compound & symmetry & method & remark & cell volume V (hexagonal axes) [Å³] & number of formula units Z \\
\hline
rhombohedral Al2PAs & R3m & PBEsol & doubtful: it relaxed to a cell whose proportions differ from the given one's by over 8% & 259.9 & 3 \\